Simulation summary

CoPd5Pb4Se4 (space group P2/m), double counting: fixed, bands: pbesol, kelvin: 600 by PBEsol+DMFT at 600 K with a fixed double counting, paramagnetic -> paramagnet's gap by DMFT 0.0 eV, paramagnet's largest lasting local moment along one axis by DMFT 1.55 μB, largest instantaneous local moment along one axis by DMFT 1.82 μB
CdInPuBr6 (space group P-31c) by r2SCAN+U -> other spins edge below the valence band top 0.08 eV, other spins edge above the conduction band bottom 1.13 eV